DFT results

## Sc3Hf2Si4 (P41212)
DFT-r2SCAN results
hull distance: 26 meV atom⁻¹
cohesive energy (E_coh): 5.66 eV per atom
DOS at the Fermi level: 0.61 per eV per atom
bare electronic specific heat coefficient γ: 12.96 mJ/(mol K²)
calculated density: 6.04 g/cm3
formation enthalpy with spin-orbit coupling: -0.826 eV per atom

## PdGaSb (F-43m, #216)
DFT-r2SCAN results
hull distance: 117 meV atom⁻¹
cohesive energy (E_coh): 3.50 eV per atom
DOS at the Fermi level: 0.32 per eV per atom
bare electronic specific heat coefficient γ: 2.28 mJ/(mol K²)
calculated density: 8.07 g/cm3
formation enthalpy with spin-orbit coupling: -0.337 eV per atom

## YSc2Se4 (P2/m, #10)
DFT-r2SCAN results
hull distance: 2 meV atom⁻¹
cohesive energy (E_coh): 5.22 eV per atom
DOS at the Fermi level: 0.30 per eV per atom
bare electronic specific heat coefficient γ: 4.90 mJ/(mol K²)
calculated density: 4.81 g/cm3

## Zn2Ga (I4/mmm, #139)
DFT-r2SCAN results
hull distance: 59 meV atom⁻¹
cohesive energy (E_coh): 1.87 eV per atom
DOS at the Fermi level: 0.22 per eV per atom
bare electronic specific heat coefficient γ: 1.59 mJ/(mol K²)
calculated density: 6.95 g/cm3